Formula  Space group  System  Functional  Lowest optical phonon at the zone centre (negative if imaginary) [cm⁻¹]
rhombohedral CaReF6  R-3, #148  -1% biaxial strain in the (11-20) plane  DFT-HSE06  21.42